Calculated properties

Task: estimate the GFN1-xTB (tight binding) result for TiSSe (I212121) (+1% uniaxial strain along [010]) (remark: doubtful: it relaxed to a cell whose proportions differ from the given one's by over 8%).
Answer: effective mass of electrons 2.92 m₀

Task: estimate the r2SCAN meta-GGA result for NaHP2O6 (C2/c).
Answer: effective mass of electrons 0.57 m₀

Q: What does r2SCAN+rVV10 give for PdK2ICl3 (Amm2)?
A: The effective mass of electrons is 0.72 m₀.

Q: What does r2SCAN+rVV10 give for InCuKCl6 (C2)?
A: The effective mass of electrons is 9.50 m₀.

Q: What does r2SCAN+rVV10 give for TlScI4 (C2/m)?
A: The effective mass of electrons is 1.20 m₀.

Task: estimate the HSE06 hybrid DFT result for VTl3Se3S (R3m) (remark: doubtful).
Answer: effective mass of electrons 1.44 m₀

Q: What does r2SCAN+rVV10 give for In2MgSe4 (P-1)?
A: The effective mass of electrons is 0.16 m₀.

Q: What does HSE06+D3(BJ) give for In3TlH4O4 (P1)?
A: The effective mass of electrons is 0.34 m₀.

Task: estimate the r2SCAN+rVV10 result for BiCe2Tl3S6 (C2/m).
Answer: effective mass of electrons 0.34 m₀

Q: What does r2SCAN+U give for CoLi2Br4 (P2/m)?
A: The effective mass of electrons is 36.00 m₀.

Task: estimate the r2SCAN meta-GGA result for ZnHg2K3F9 (P-3m1).
Answer: effective mass of electrons 0.44 m₀

Task: estimate the r2SCAN meta-GGA result for HgBeZn2S4 (R3m).
Answer: effective mass of electrons 0.20 m₀

Q: What does HSE06 hybrid DFT give for Cu2CaSe2 (P-3m1)?
A: The effective mass of electrons is 0.15 m₀.

Q: What does vdW-DF3-opt1 give for Cd8S6TeSe (Pm)?
A: The effective mass of electrons is 0.09 m₀.

Task: estimate the r2SCAN+rVV10 result for SrB2Cl8 (C2/c).
Answer: effective mass of electrons 2.90 m₀

Q: What does r2SCAN meta-GGA give for ZnSeO4 (Cmcm)?
A: The effective mass of electrons is 0.40 m₀.

Q: What does v2-sregTM give for a sheet of CuI (P-3m1) (2 layers)?
A: The effective mass of electrons is 0.29 m₀.

Task: estimate the r2SCAN+rVV10 result for K2Nb3Cl9 (C2/m).
Answer: effective mass of electrons 20.00 m₀

Q: What does r2SCAN+rVV10 give for Cs2MgTe2 (Ibam)?
A: The effective mass of electrons is 0.26 m₀.

Task: estimate the HSE06+D3(BJ) result for C18H4I4N4S4 (P-1) (remark: doubtful).
Answer: effective mass of electrons 1.83 m₀

Q: What does DFT-LDA give for Zn2HgSe3 (C2)?
A: The effective mass of electrons is 0.15 m₀.

Q: What does r2SCAN+rVV10 give for CdTlTeCl (P3m1)?
A: The effective mass of electrons is 0.23 m₀.

Q: What does r2SCAN meta-GGA give for BiSbTi4O11 (Cm)?
A: The effective mass of electrons is 1.45 m₀.

Q: What does DFT-LDA give for KNCO (R3m)?
A: The effective mass of electrons is 0.65 m₀.

Task: estimate the r2SCAN+D3(BJ) result for AlInMg3S6 (R3m).
Answer: effective mass of electrons 0.41 m₀

Q: What does r2SCAN meta-GGA give for RbLi2YCl6 (R-3) (remark: doubtful)?
A: The effective mass of electrons is 2.29 m₀.

Task: estimate the r2SCAN meta-GGA result for Ca3BaS4 (Cmmm) (remark: doubtful).
Answer: effective mass of electrons 0.44 m₀

Q: What does r2SCAN+rVV10 give for EuSr4Cl10 (I4/mmm)?
A: The effective mass of electrons is 0.96 m₀.

Task: estimate the r2SCAN+U result for TlVS2O8 (P-3).
Answer: effective mass of electrons 9.60 m₀

Task: estimate the DFT (PBEsol) result for WMoLa2N6 (R3) (on the lattice of Lu2MoWN6).
Answer: effective mass of electrons 0.60 m₀

Q: What does HLE16 give for CsY2TlS4 (P-6m2)?
A: The effective mass of electrons is 1.13 m₀.

Task: estimate the r2SCAN meta-GGA result for Mo2Ba4LiN7 (P2/c).
Answer: effective mass of electrons 1.30 m₀